DFT results

[HSE06] carbon (Fd-3m, #227), H–B complex (H_i–B_C): Eb for EF at the VBM (positive = bound) = 2.60 eV, Eb for EF at midgap (positive = bound) = 1.49 eV, Eb for EF at the CBM (positive = bound) = -1.17 eV, Eb for neutral defects (positive = bound) = 4.14 eV
[r2SCAN] Zn2AuMg5 (I4/mcm, #140): maximum ρλ over the transport axes = 17.2 ×10⁻¹⁶ Ω m²
[r2SCAN] Al2AuTi3 (Cmmm, #65): Ti 3d projected DOS at the Fermi level (states/eV per Ti atom) = 0.79, Au 5d projected DOS at the Fermi level (states/eV per Au atom) = 0.17, Al 3p projected DOS at the Fermi level (states/eV per Al atom) = 0.19
[r2SCAN] CuHf2As3 (P-4m2, #115): imaginary part of the interband dielectric function at 3 eV = 9.9, imaginary part of the interband dielectric function at 5 eV = 13
[r2SCAN] Sc6Sn2C (Fm-3m): electron count per formula unit in the interstitial region = 0.45
[PBEsol] ZnAg2GeTe4 (I-4, #82), [100], [001] shear strain component = +1.2%: minimum optical phonon frequency ω_min at the Γ point (imaginary modes negative) = 28.52 cm^-1
[r2SCAN] Y3AuGa3 (C2/m) (remark: metallic, and in good metals electrons carry most of the heat): bulk modulus divided by modulus of rigidity = 1.61, longitudinal speed of sound = 4.59 km/s, transverse sound velocity = 2.68 km/s, average speed of sound = 2.97 km/s, ΘD = 313 K, lower limit of lattice thermal conductivity = 0.70 W/m-K
[r2SCAN+rVV10] Au3F8 (P21/c, #14): bulk modulus divided by modulus of rigidity = 2.59, longitudinal speed of sound = 2.50 km/s, transverse sound velocity = 1.26 km/s, average speed of sound = 1.41 km/s, ΘD = 175 K, lower limit of lattice thermal conductivity = 0.48 W/m-K
[r2SCAN+rVV10 shifted to the HSE06 gap] CuFr5O2Se (P4/mmm, #123): index of refraction at 589 nm for light polarized perpendicular to the c-axis = 2.02, refractive index along the c axis at 589 nm = 2.04
[HSE06] Fe3MnN4 (P-43m, #215): computed E_gap = 0.00 eV
[r2SCAN+rVV10] a-Si34Ge33Se33 (remark: a learned potential made the glass; its conductivities tend to be high): Cahill–Pohl κ_min at room temperature = 0.53 W/m-K, Cahill–Pohl κ_min in the high-temperature limit = 0.56 W/m-K, longitudinal wave velocity = 3.96 km/s, transverse sound velocity = 2.28 km/s
[SevenNet-l3i5 (machine-learned potential)] SnCo2Ge2 (P-3m1, #164): cell volume per atom = 15.8 Å3/atom
[r2SCAN] Ir2RhMo (Amm2, #38): density of electronic states at εF = 0.63 per eV per atom
[r2SCAN] ZnCu2Zr3 (Fd-3m, #227): Zr 4d projected DOS at the Fermi level (states/eV per Zr atom) = 1.47, Cu 3d projected DOS at the Fermi level (states/eV per Cu atom) = 0.21, Zn 3d projected DOS at the Fermi level (states/eV per Zn atom) = 0.019
[r2SCAN+rVV10] RbSbS3 (P21, #4): distance to the convex hull = 40 meV per atom, cohesive energy = 3.23 eV per atom, crystallographic density Dx = 3.44 g/cm³, SOC-corrected formation energy = -0.658 eV per atom
[r2SCAN] Hf5CuZn4 (P4/mmm): mean atoms-in-molecules (AIM) charge on Hf = 1.12 e, mean atoms-in-molecules (AIM) charge on Cu = -1.26 e, mean atoms-in-molecules (AIM) charge on Zn = -1.08 e
[rVV10] PtF2Br2 (Cmmm, #65) (remark: without LO-TO splitting): highest Γ-point phonon frequency = 508 cm^-1
[r2SCAN] Mo3U3Cs4O20 (P1, #1): elastic tensor component C45 = -1.2 GPa, elastic tensor component C46 = 1.6 GPa, elastic tensor component C56 = -0.9 GPa
[r2SCAN] NaPd2Te3 (R3m): crystallographic density Dx = 6.93 g/cm³, E_compound − E_competing phases = 54 meV per atom, cohesive energy = 3.18 eV per atom, total density of states (TDOS) at EF = 0.54 per eV per atom
[r2SCAN] Sn3InZr12 (P4/mmm, #123): spectral position of the reflectivity minimum = 560 nm, R at the reflectance dip = 50 %
[PBEsol] H-type lanthanum disilicate: minimum optical phonon frequency ω_min at the Γ point (imaginary modes negative) = 47.92 cm^-1, relative permittivity εr (electronic contribution, averaged over directions) = 3.760, long-wavelength refractive index n∞ averaged over polarisation directions = 1.939 [observed: La2Si2O7 (phase not stated): refractive index 1.752 (at 589 nm, least principal value)]
[r2SCAN+rVV10] Al2SeS2 (C2/m, #12): heat capacity per unit mass at constant volume and 298 K = 0.547 J g⁻¹ K⁻¹
[PBE+D3] palladium silicide (P-62m, #189): magnetization M = 0.00 Bohr magnetons per atom
[r2SCAN+SOC] beta-yttrium borohydride: valence-band spin-splitting energy = 0.00 meV, valence-band spin-splitting strength αv = 0.00 eV Å, split-off gap in the conduction band = 0.038 eV, energy separation of the spin-split conduction bands = 0.00 meV, spin-splitting strength α in the conduction band = 0.00 eV Å